Simulation summary

| Compound | Space group | Method | Remark | Total magnetic moment per formula unit [μB] |
|---|---|---|---|---|
| cubic NaLiBi2 | Fm-3m | r2SCAN+rVV10 | - | 0.00 |
| tetragonal yttrium nickel borocarbide | I4/mmm | revPBE+D3 | - | 0.00 |
| monoclinic NaSr2NpTe4 | P2/m | r2SCAN+rVV10 | - | 0.00 |
| tetragonal Mo5As4 | I4/m | DFT (r2SCAN) | - | 0.00 |
| monoclinic sodium holmium fluoride | C2/c | r2SCAN0 | 4f moments left out | 0.00 |
| cubic Cs12Rb3Au4 | Im-3m | DFT (r2SCAN) | - | 0.00 |
| NiCl2 | Fm-3m | rev-vdW-DF2 | another spin order may be lower | 2.00 |
| orthorhombic In2Sn3Si2 | Cmc2_1 | DFT (r2SCAN) | - | 0.00 |